Within MACE-MPA-0 (machine-learned potential), CuLaOSe (No. 129) is found to have a volume of the conventional unit cell of 147.2 Å³ and a number of atoms in the cell of 8.
Within DFT (PBEsol), TcBa2H7 (No. 8) is found to have a volume of the conventional unit cell (20 atoms) of 274.8 Å³.
Within r2SCAN meta-GGA, YAu2Al2 (I4/mmm) is found to have a volume of the conventional unit cell (Z = 2) of 196.5 Å³.
RhNi2Cu2Al5 (Cm) was studied in DFT (PBEsol), where its volume of the conventional unit cell (20 atoms) equals 269.0 Å³.
Mg3Hg2Se5 (I-4m2) was studied in r2SCAN+rVV10, where its volume of the conventional unit cell equals 543.0 Å³, its number of formula units Z equals 2 and its volume per atom equals 27.15 Å³.
Ga2InTe2 (No. 8) was studied in BEEF-vdW, where its volume of the conventional unit cell (Z = 2) equals 297.2 Å³.
Within r2SCAN meta-GGA, TiAl3-type Pt3V (remark: doubtful) is found to have a volume of the conventional unit cell (Z = 2) of 117.8 Å³.
Within DFT (PBEsol), MoNbCSi (No. 160) is found to have a volume of the conventional unit cell (hexagonal axes) of 160.2 Å³, a number of formula units Z of 3 and a volume per atom of 13.35 Å³.